Computed values

compound	space group	theory	average atomic basin volume of calcium from Bader analysis [Å³]	average atomic basin volume of nickel from Bader analysis [Å³]	average atomic basin volume of cobalt from Bader analysis [Å³]	average atomic basin volume of oxygen from Bader analysis [Å³]
CoNiCa2O6	I4/m, #87	r2SCAN+U	11.1	7.0	6.6	11.3